Calculated properties

* BaZn(CN2)2 [#122]: r2SCAN magnetic moment per formula unit 0.00 μB
* CrTaO4 [I41md]: PBEsol (remark: other calculations of this phase find no net moment) magnetic moment 3.0 μB per formula unit
* LaPd2Si2 [#139]: r2SCAN total magnetic moment 0.00 μB per formula unit
* Hf3Co4Si4 [#71]: r2SCAN magnetic moment 1.91 μB per formula unit